DFT results

Q: What does PBEsol+U give for NaLaO2 in I4_1/amd?
A: The unit cell volume (Z = 4) is 258.2 Å³.

Q: What does DFT-PBEsol give for W2FeB2 in P4/mbm?
A: The volume of the unit cell (Z = 2) is 103.0 Å³.